Calculated properties

[r2SCAN] Ca6La4Y2O15 (C2/m, #12): theoretical band-gap energy = 3.9 eV
[r2SCAN] Li2O (Pnma), at 300 K: 100 × F_cubic/F_harmonic at classical thermal displacements = 17, four-phonon percentage of the total scattering rate of heat-carrying phonons = 18, tunnelling contribution as a percentage of thermal conductivity = 30
[r2SCAN] Mg2ZnSe2S (Cmc2_1, #36): magnesium electric field gradient (V_zz) = -0.39 ×10²¹ V/m², EFG asymmetry (Mg) = 0.52, magnitude of the Mg quadrupole coupling constant = 1.89 MHz, highest-frequency Mg NQR line = 0.542 MHz, zinc electric field gradient (V_zz) = -0.99 ×10²¹ V/m², EFG asymmetry (Zn) = 0.69
[r2SCAN+rVV10] CsLuMgSe3 (Cmcm, #63): energy offset between the first and second valence bands = 0.00 eV
[r2SCAN] TaNi4Pt (F-43m, #216): wavelength of the dip in reflectivity = 510 nm, R at the reflectance dip = 53 %
[r2SCAN+rVV10] Ag2MgSnSe4 (I-4, #82), (112) surface plane, outermost layer 3 Se (out of 4 Se), subsurface Ag2MgSn, from the bulk band edges: surface EA = 5.4 eV
[r2SCAN] Sr2NiPdAl4 (Amm2, #38): formation energy = -0.6 eV atom⁻¹
[r2SCAN+SOC] V3GaC2 (P6_3/mmc, #194): formation energy = -0.6 eV atom⁻¹